Task: estimate the r2SCAN meta-GGA result for Ti2Zr2C3 (space group #12).
Answer: maximum phonon energy 81 meV

Task: estimate the r2SCAN meta-GGA result for Zn2SiO4 (space group Pmn21).
Answer: d_h 1.2 pC/N, lowest principal piezoelectric d coefficient (E ∥ polar axis) -5.1 pC/N, maximum shear piezoelectric coefficient 11.4 pC/N and k²_max (thickness-shear mode) 9.3 %

Task: estimate the r2SCAN meta-GGA result for cubic perovskite RbMgF3 (space group Pm-3m).
Answer: computed minimum direct band gap 8.48 eV

Q: What does r²SCAN + spin-orbit coupling give for MnZnPbF6 (space group #163)?
A: The spin-only magnetisation is 0.43 T.